Calculations on amorphous Al75Hf25 oxide with r²SCAN+rVV10 (remark: a learned potential made the glass; this method failed its lab check; its conductivities tend to be low) yield a Allen-Feldman thermal conductivity (600 K) of 1.35 W/(m K).
With r²SCAN+rVV10, we obtain for amorphous SiN1.174 (mass density 2.994 g cm⁻³) (remark: a learned potential made the glass; this method failed its lab check; its conductivities tend to be low) a Allen-Feldman thermal conductivity (600 K) of 1.80 W/(m K).
Calculations on amorphous Se-Ge-S (33 at.% Ge and 30 at.% S, balance Se) with r²SCAN+rVV10 (remark: a learned potential made the glass; this method failed its lab check; its conductivities tend to be low) yield a Allen-Feldman thermal conductivity (600 K) of 0.169 W/(m K).
Calculations on amorphous SiAlON (27.2 at.% Si, 10 at.% Al, 49.6 at.% O and 13.2 at.% N) with r²SCAN+rVV10 (remark: a learned potential made the glass; this method failed its lab check; its conductivities tend to be low) yield a Allen-Feldman thermal conductivity (100 K) of 0.455 W/(m K), a Allen-Feldman thermal conductivity (150 K) of 0.675 W/(m K), a Allen-Feldman thermal conductivity (200 K) of 0.837 W/(m K), a Allen-Feldman thermal conductivity (250 K) of 0.956 W/(m K), a Allen-Feldman thermal conductivity (400 K) of 1.17 W/(m K) and a Allen-Feldman thermal conductivity (500 K) of 1.24 W/(m K).